Simulation summary

triiron aluminide (Pm-3n, cubic) by DFT (r2SCAN) → d ln μ/d ln V of the magnetic moment μ 0.69, incompressibility K 144 GPa [experiment: Fe3Al (Fm-3m): bulk modulus = 136 GPa (298 K, isothermal)]
SrAlF6 (R-3m, rhombohedral) by DFT (r2SCAN) → d ln μ/d ln V of the magnetic moment μ 0.05, incompressibility K 72.8 GPa
Sc2C (R-3m) by DFT (r2SCAN) → d ln μ/d ln V of the magnetic moment μ 4.72, incompressibility K 82.1 GPa
SrMnAl4 (Pmma, orthorhombic) by DFT (r2SCAN) → d ln μ/d ln V of the magnetic moment μ 0.79, incompressibility K 50.8 GPa
Y4GaSi3 (Pmm2) by DFT (r2SCAN) → d ln μ/d ln V of the magnetic moment μ -1.09, incompressibility K 87.4 GPa
BiCu2F6 (C2/m, monoclinic) by DFT (r2SCAN) → d ln μ/d ln V of the magnetic moment μ 0.05, incompressibility K 54.3 GPa
BaRhOF4 (Pbcm, orthorhombic) by DFT (r2SCAN) → d ln μ/d ln V of the magnetic moment μ 0.03, incompressibility K 50.8 GPa
CrRh2Pt (P4/mmm) by DFT (r2SCAN) → d ln μ/d ln V of the magnetic moment μ 1.15, incompressibility K 231 GPa
GdTiGe (I4/mmm, tetragonal) by DFT (r2SCAN) → d ln μ/d ln V of the magnetic moment μ 0.08, incompressibility K 87.7 GPa
Co3GaC (Pm-3m, cubic) by DFT (r2SCAN) → d ln μ/d ln V of the magnetic moment μ 1.35, incompressibility K 222 GPa
Cr8P5 (Amm2, orthorhombic) by DFT (r2SCAN) → d ln μ/d ln V of the magnetic moment μ 1.57, incompressibility K 85.2 GPa
Y10FeCd3 (P6_3/mmc, hexagonal) by DFT (r2SCAN) → d ln μ/d ln V of the magnetic moment μ 1.45, incompressibility K 50.0 GPa